MnPd8 (I4/mmm) (-1.5% biaxial strain in the (110) plane, other dimensions held) was studied in DFT (PBEsol), where its density of states N(E) averaged over approximately EF ± 0.2 eV equals 1.392 states/eV per atom, its spin polarization near EF equals 16.99 %, its largest single-site spin moment (m_max) equals 3.793 μ_B, its E_strained − E_unstrained equals 8.661 meV/atom and its average in-plane normal stress (+ tensile, − compressive) equals -6.679 GPa.
C40 titanium disilicide (P6_222) (uniaxial strain ε = +0.5% along [1-100]) was studied in HSEsol, where its density of states N(E) averaged over approximately EF ± 0.2 eV equals 0.304 states/eV per atom, its E_strained − E_unstrained equals 0.379 meV/atom and its uniaxial normal stress (compression negative) equals 1.742 GPa.
hcp aluminium (P6_3/mmc) (uniaxial strain ε = -1.6% along [0001]) was studied in DFT (r2SCAN), where its density of states N(E) averaged over approximately EF ± 0.2 eV equals 0.383 states/eV per atom, its avg. Fermi velocity vF equals 15.31 10⁵ m/s and its uniaxial normal stress (compression negative) equals -2.610 GPa.
HfAg (P4/nmm) was studied in DFT (PBEsol), where its density of states N(E) averaged over approximately EF ± 0.2 eV equals 0.525 states/eV per atom and its avg. Fermi velocity vF equals 5.027 10⁵ m/s.